Compound  Space group  Functional  E_f [eV per atom]
Sc3As2S  Immm  DFT (PBEsol)  -1.64
CuAuAsP3  P-1  r²SCAN+rVV10  -0.06